First-principles data

According to r2SCAN+D3(BJ), GaIn3Se2S2 (space group Pm) has a conventional cell volume of 213.4 Å³ and a number of atoms in the cell of 8. At the LDA level, PbMgSeS (space group P1) shows a conventional cell volume of 191.3 Å³ and a number of formula units Z of 2. At the PBEsol level, Ba4TeO3 (space group Pm-3m) shows a conventional cell volume (8 atoms) of 222.3 Å³. At the r2SCAN level, CsCuBr3 (space group I4/mmm) shows a conventional cell volume of 618.7 Å³, a number of atoms in the cell of 20 and a volume per atom of 30.93 Å³. According to MACE-MPA-0 (machine-learned potential), TiScSO6 (space group P312) has a conventional cell volume of 92.30 Å³, a number of formula units Z of 1 and a volume per atom of 10.26 Å³. According to PBE+D3(BJ), Al2GaPAs2 (space group I-4m2) has a conventional cell volume of 264.6 Å³ and a number of atoms in the cell of 12. According to r2SCAN, Cu2HgSiSe2Te2 (space group Fmm2) has a conventional cell volume of 808.8 Å³, a number of atoms in the cell of 32 and a volume per atom of 25.28 Å³. According to PBEsol, TiRb2Cl5 (space group P4/mmm) has a conventional cell volume (8 atoms) of 238.0 Å³. According to r2SCAN, Ga2Cu2PdLa (space group Cmmm) has a conventional cell volume of 207.4 Å³ and a number of atoms in the cell of 12. According to r2SCAN, Mn3Ni3As2P (space group P-62m) has a conventional cell volume of 117.9 Å³ and a number of formula units Z of 1. According to PET-OMat-S (machine-learned potential), NiRh2Sr2 (space group Immm) has a conventional cell volume of 220.2 Å³ and a number of atoms in the cell of 10. At the r2SCAN level, VAmO4 (space group Fddd) shows a conventional cell volume of 684.0 Å³ and a number of formula units Z of 8. At the PET-OMat-S (machine-learned potential) level, WCuBa2O6 (space group Fm-3m) shows a conventional cell volume (Z = 4) of 554.6 Å³. According to r2SCAN, Pd5Ge (space group C2/m) has a conventional cell volume of 359.8 Å³, a number of formula units Z of 4 and a volume per atom of 14.99 Å³. At the PBEsol level, WTiYbO6 (space group P4mm) shows a conventional cell volume (9 atoms) of 113.6 Å³. At the r2SCAN level, AgSb2As (space group P4mm) shows a conventional cell volume of 97.24 Å³ and a number of atoms in the cell of 4.